Computed values

1. Pd4Sb (I4/m): DFT (r2SCAN) elastic constant (C11) 212 GPa, elastic constant (C12) 163 GPa, elastic constant (C13) 142 GPa, elastic constant (C33) 183 GPa, elastic constant (C44) 37.7 GPa, elastic constant (C66) 52.0 GPa
2. NbRh4Zn3 (P4/mmm): DFT (r2SCAN) resistivity times mean free path along worst axis 23.6 ×10⁻¹⁶ Ω m²
3. Ag3IrO4 (P4122): DFT (r2SCAN) formation energy -0.40 eV per atom
4. Ba2SiZn3 (Fmmm): DFT (r2SCAN) volume 27.7 Å³ per atom
5. K2RuI6 (Fm-3m): MACE-MPA-0 (machine-learned potential) lowest optical phonon at the zone centre (negative if imaginary) -28.33 cm⁻¹
6. barium calcium tungsten oxide (Fm-3m), mobile holes (h⁺): r2SCAN + SOC Seebeck coefficient at 300 K (doping 1e+18 per cm³) 762 μV/K, Seebeck coefficient at 300 K (doping 1e+19 per cm³) 564 μV/K, Seebeck coefficient at 300 K (doping 1e+20 per cm³) 367 μV/K, Seebeck coefficient at 300 K (doping 1e+21 per cm³) 178 μV/K
7. HfTeTi2 (Pnma): DFT (r2SCAN) states at Fermi level with spin-orbit coupling 0.79 per eV per atom
8. Ba4I4Po (C2/m): DFT-PBEsol volume 44.7 Å³ per atom